DFT results

Task: estimate the r2SCAN result for Pb4SSeTe2 (C2).
Answer: unit cell volume 1022 Å³ and number of formula units Z 4

Q: What does r²SCAN+U give for Mo$_{2}$W$_{4}$Y$_{5}$O$_{26}$ (P$\bar{1}$)?
A: The cell volume V is 1069 Å³ and the number of atoms in the cell is 74.

Q: What does r2SCAN give for Ti$_{2}$PbBaO$_{6}$ (P4mm)?
A: The volume of the conventional unit cell (10 atoms) is 126.9 Å³ and the volume per atom is 12.69 Å³.

Task: estimate the r2SCAN result for MnBaSbF (P4/nmm).
Answer: cell volume 197.4 Å³ and number of formula units Z 2

Task: estimate the MACE-MPA-0+D3(BJ) (machine-learned potential) result for GeZr$_{3}$O$_{8}$ (C222).
Answer: cell volume V 328.8 Å³, number of formula units Z 2 and volume per atom 13.70 Å³

Q: What does r²SCANh give for PbBiO2Cl (Cmcm)?
A: The cell volume (20 atoms) is 392.4 Å³ and the volume per atom is 19.62 Å³.

Task: estimate the PBEsol result for Sr2Au6In (Fm-3m).
Answer: unit cell volume (Z = 4) 837.8 Å³

Q: What does HSE06+D3 give for CCl$_{3}$F$_{3}$Si (C2/m)?
A: The unit cell volume (Z = 4) is 703.4 Å³ and the volume per atom is 21.98 Å³.

Q: What does r2SCAN give for Fe2CuGe2 (Pmma)?
A: The unit-cell volume (10 atoms) is 135.1 Å³.

Task: estimate the WC result for MnHg$_{2}$MgTe$_{4}$ (P$\bar{4}$m2) (remark: not the ground state).
Answer: volume of the unit cell 264.0 Å³ and number of formula units Z 1

Task: estimate the r²SCAN+rVV10 result for Al$_{2}$MnTe$_{4}$ (Pnma).
Answer: unit cell volume (Z = 4) 815.1 Å³ and volume per atom 29.11 Å³

Q: What does r2SCAN give for AlScLa$_{2}$O$_{6}$ (I4/m)?
A: The unit cell volume (20 atoms) is 240.4 Å³ and the volume per atom is 12.02 Å³.

Task: estimate the EAM (force field) result for Co$_{4}$Pd$_{3}$Pt (I4/mmm).
Answer: volume of the conventional unit cell (Z = 2) 208.9 Å³ and volume per atom 13.06 Å³

Q: What does HSE06 give for AuCa$_{3}$Na$_{2}$Sb$_{3}$ (Amm2)?
A: The cell volume (18 atoms) is 490.7 Å³ and the volume per atom is 27.26 Å³.

Q: What does r2SCAN give for ZnHgBaSb$_{2}$ (Pnma)?
A: The cell volume (Z = 4) is 607.8 Å³.

Task: estimate the r2SCAN result for orthorhombic AgSCN.
Answer: conventional cell volume (16 atoms) 323.7 Å³ and volume per atom 20.23 Å³

Q: What does PBEsol give for PtSTe (P2$_{1}$/m)?
A: The volume of the conventional unit cell (Z = 2) is 126.7 Å³ and the volume per atom is 21.12 Å³.

Q: What does PBE0 give for ScLuN$_{2}$ (R$\bar{3}$m)?
A: The volume of the conventional unit cell (hexagonal axes, 12 atoms) is 148.4 Å³.

Q: What does MACE-MPA-0 (machine-learned potential) give for Nd2InNO3 (I4mm)?
A: The unit-cell volume is 217.5 Å³, the number of atoms in the cell is 14 and the volume per atom is 15.54 Å³.

Q: What does r2SCAN give for Al$_{4}$P$_{3}$N (P$\bar{4}$3m)?
A: The unit cell volume (8 atoms) is 139.4 Å³ and the volume per atom is 17.43 Å³.

Q: What does r2SCAN give for AuNb$_{2}$C (P6$_{3}$/mmc)?
A: The unit cell volume (Z = 2) is 119.8 Å³ and the volume per atom is 14.97 Å³.

Task: estimate the HISS result for WTa$_{2}$B$_{6}$ (R$\bar{3}$m).
Answer: cell volume V (hexagonal axes) 239.8 Å³ and number of atoms in the cell 27

Task: estimate the r²SCAN+rVV10 result for HgBa$_{2}$ (I4/mmm).
Answer: volume of the conventional unit cell (6 atoms) 265.5 Å³ and volume per atom 44.25 Å³

Q: What does PBEsol give for Nb (Fd$\bar{3}$m)?
A: The unit cell volume is 438.5 Å³, the number of atoms in the cell is 24 and the volume per atom is 18.27 Å³.